Computed values

At the DFT-LDA level, SnAl2O4 [Cmcm] shows a unit cell volume (Z = 4) of 286.5 Å³.
At the DFT (r2SCAN) level, ThSi2-type YSi2 [I41/amd] shows a unit cell volume of 230.3 Å³ and a number of formula units Z of 4.
At the TPSS level, Cu2CoSnTe4 [C2] shows a unit cell volume (16 atoms) of 450.3 Å³ and a volume per atom of 28.15 Å³.
At the MACE-MPA-0 (machine-learned potential) level, tetragonal PbAl₂TiO₆ (lead aluminum titanium oxide) [I-42m, No. 121] shows a unit cell volume of 209.1 Å³ and a number of atoms in the cell of 20.
At the DFT (PBEsol) level, orthorhombic Mg₂ZnTe₃ (magnesium zinc telluride) [Immm, No. 71] shows a unit cell volume (Z = 2) of 297.6 Å³.
At the DFT (r2SCAN) level, Ba3PdIn [C2/m] shows a unit cell volume of 823.4 Å³, a number of atoms in the cell of 20 and a volume per atom of 41.17 Å³.
At the r2SCAN+rVV10 level, B3 AgBr shows a unit cell volume (8 atoms) of 237.4 Å³ and a volume per atom of 29.68 Å³.
According to DFT (PBEsol), Cd4SeTe3 [Cmmm] has a unit cell volume of 413.2 Å³ and a number of formula units Z of 2.
At the rev-vdW-DF2 level, orthorhombic B₂Ga₂N₃P [Pmm2, No. 25] shows a unit cell volume of 97.11 Å³ and a number of formula units Z of 1.
According to r2SCAN+rVV10, triclinic F₆O₂SbV [P-1, No. 2] has a unit cell volume (20 atoms) of 256.6 Å³.
According to MACE-MPA-0 (machine-learned potential), chalcopyrite BeN₂Si has a unit cell volume of 135.4 Å³, a number of formula units Z of 4 and a volume per atom of 8.465 Å³.
According to DFT (r2SCAN), orthorhombic Ti-Ag-Al compound TiAg₄Al [Cmmm, No. 65] has a unit cell volume (12 atoms) of 198.1 Å³ and a volume per atom of 16.51 Å³.
According to SevenNet-0 (machine-learned potential), cubic Ti₃HfO (titanium hafnium oxide) [Pm-3m, No. 221] has a unit cell volume of 76.65 Å³ and a number of atoms in the cell of 5.
At the DFT-LDA level, NaLiCs2S2 [C2/m] shows a unit cell volume of 366.0 Å³, a number of formula units Z of 2 and a volume per atom of 30.50 Å³.
According to r2SCANh, monoclinic Cs₂Cd₃S₅ (cesium cadmium sulfide) [C2, No. 5] has a unit cell volume (Z = 4) of 1220 Å³.
According to r2SCAN+rVV10, cubic Bi₅Se₈ (bismuth selenide) [F-43m, No. 216] has a unit cell volume (52 atoms) of 1718 Å³ and a volume per atom of 33.04 Å³.